crystal; symmetry; theory; result
Ca₂N₃U; Immm, #71; r²SCAN; "effective hole mass parallel to b 9.2 mₑ; c-axis hole effective mass 15 mₑ; m*_h,a 27 mₑ"
C12H4O2S5; P-1; r2SCAN+rVV10; "hole effective mass along a direction 16° from [111] 1.1 mₑ; hole effective mass along a direction 17° from [11̄1̄] 1.2 mₑ"
Bi₄SSe₅; C2/m, #12; r2SCAN+rVV10; "effective hole mass parallel to b 0.49 mₑ; m* of holes at 4° from the c-axis 0.79 mₑ; valence-band hole effective mass at an angle of 4° to the reciprocal axis a* 2.4 mₑ"
Fe₂S₃V; P2₁/m, #11; r2SCAN+rVV10; "effective hole mass parallel to b 1.0 mₑ; valence-band hole effective mass at an angle of 4° to the reciprocal axis a* 2.6 mₑ; m* of holes at 4° from the c-axis 32 mₑ"
YScCF2; P3m1; r²SCAN; "m_h* (ab plane) 1.5 mₑ; c-axis hole effective mass 33 mₑ"
Br₈KLi₂Pa; C2/m, #12; r2SCAN+rVV10; "effective hole mass parallel to b 1.7 mₑ; m*_h,a 4.1 mₑ"
S₄SiTl₄; Cc, #9; r2SCAN+rVV10; "hole mass 6° off the ab-plane normal 0.74 mₑ; effective hole mass parallel to b 2.8 mₑ; hole effective mass at 6° from the a axis 3.9 mₑ"
AsCs₂Sb; Imm2, #44; r2SCAN+rVV10; "c-axis hole effective mass 1.6 mₑ; m*_h,a 2.0 mₑ; effective hole mass parallel to b 3.2 mₑ"
C15H15NO6S; P-1; r2SCAN+rVV10; "m* of holes at 14° from the c-axis 3.4 mₑ; hole mass 13° off the (010) normal 4.6 mₑ; hole effective mass at 9° from the a axis 27 mₑ"
InMn₂O₅; Pbam, #55; r2SCAN+U; "m*_h,a 1.8 mₑ; effective hole mass parallel to b 2.6 mₑ; c-axis hole effective mass 6.0 mₑ"
CoF₄Na₂; Pbam, #55; r2SCAN+U; c-axis hole effective mass 13 mₑ
Cr₃LiO₈; C2/m, #12; r2SCAN+U; "effective hole mass parallel to b 6.1 mₑ; hole effective mass along a direction 6° from [101] 22 mₑ"